When K4La3BiS8 (R-3m) is calculated with r2SCAN+rVV10 shifted to the HSE06 gap, the refractive index at long wavelengths is 2.27, the electronic permittivity is 5.14, the refractive index at 589 nm is 2.40, the birefringence at long wavelengths is 0.150, the birefringence at 589 nm is 0.191 and the Abbe number is 13.

We ran r2SCAN on orthorhombic Mg₂(SeO₃)F₂ (No. 62) and found that its mean electron effective mass is 2.60 m_e.

When electrons in HfPtGe (Pnma) is calculated with HSE06 + spin-orbit coupling, the Seebeck coefficient at 600 K (doping 1e+18 per cm³) is -15 μV/K, the Seebeck coefficient at 600 K (doping 1e+19 per cm³) is -18 μV/K, the Seebeck coefficient at 600 K (doping 1e+20 per cm³) is -41 μV/K and the Seebeck coefficient at 600 K (doping 1e+21 per cm³) is -40 μV/K.

When rhombohedral Te₂O₃F₃ (No. 148) is calculated with r2SCAN+rVV10 shifted to the HSE06 gap, the refractive index at long wavelengths is 1.87, the electronic permittivity is 3.50, the refractive index at 589 nm is 1.92, the birefringence at long wavelengths is 0.109, the birefringence at 589 nm is 0.131 and the Abbe number is 22.

We ran r2SCAN on an orthorhombic TlBF₄(100) slab (No. 62) (terminated by F (out of BF₃) over BF₂ (out of BF₃), TlF, TlF, BF₃, BF₃ and TlF) and found that its outer atoms move out from slab middle (F) is -0.63 Å.

When Cd on the Ga site in tetragonal Ga₂SnTe (No. 122) (25% Cd-doped) is calculated with PBEsol, the computed gap between filled and empty levels is 0.000 eV.

When orthorhombic Cs₂GeTe₄ (No. 62) is calculated with r2SCAN+rVV10, the formation energy is -0.73 eV/atom.

When orthorhombic Mg₂HfZn₆ (No. 71) is calculated with r2SCAN, the interband ε2 (3 eV) is 15 and the interband ε2 (5 eV) is 4.8.

We ran PET-OMat-S (machine-learned potential) on orthorhombic KNa₂CdH₅ (No. 71) and found that its shear modulus (Hill average) is 14.57 GPa, its Young's modulus (Hill average) is 36.80 GPa, its Poisson's ratio (Hill average) is 0.263, its longitudinal speed of sound in a polycrystal is 4.263 km/s, its transverse speed of sound in a polycrystal is 2.419 km/s and its elastic Debye temperature is 324.6 K.

When PdAuIn2 (P-3m1) is calculated with BLYP (remark: doubtful: it includes the strain energy of another functional's geometry), the formation energy is -0.25 eV/atom.

We ran r2SCAN + spin-orbit coupling on p-type conduction in 3R-MoSe₂ (remark: The undoped crystal's own electrons and holes change the coefficient by 10 μV/K or more up to 10¹⁸ per cm³ at 900 K, and the second set's often at heavier doping and lower temperature too. Those values hang on the gap, and on giving electrons and holes the same relaxation time. r2SCAN usually makes a gap too narrow. HSE06 gives these bands a gap of 1.37 eV) and found that its highest power factor over relaxation time (300 K) is 5.5 ×10¹⁰ W/(m K² s), its highest power factor over relaxation time (600 K) is 19 ×10¹⁰ W/(m K² s) and its highest power factor over relaxation time (900 K) is 36 ×10¹⁰ W/(m K² s).

When tetragonal InHCl (No. 139) (at 6 GPa) is calculated with GW (G₀W₀@r2SCAN), the computed band gap is 3.34 eV.

When InGa5Al2As8 (R3m) is calculated with PET-OMAD-S (machine-learned potential), the shear modulus (Hill average) is 34.31 GPa, the Young's modulus (Hill average) is 86.94 GPa, the elastic constant C11 is 114.2 GPa, the elastic constant C12 is 39.26 GPa, the elastic constant C13 is 31.81 GPa and the elastic constant C33 is 125.5 GPa.

We ran r2SCAN+rVV10 on monoclinic C₆H₁₆Cu₂F₄N₂O₆P₂ (No. 14) and found that its bulk over shear modulus is 3.21, its longitudinal sound speed is 4.37 km/s, its transverse sound speed is 2.05 km/s, its mean sound speed is 2.31 km/s, its Debye temperature is 329 K and its minimum lattice thermal conductivity is 1.1 W/(m K).

When Mg4SSe3 (Pm-3m) (-1.5% uniaxial strain along [001]) is calculated with HSE06, the computed band gap is 2.78 eV.

When rhombohedral LiY₂Zn₁₆ (No. 160) is calculated with r2SCAN+rVV10, the volume is 15.3 Å³/atom.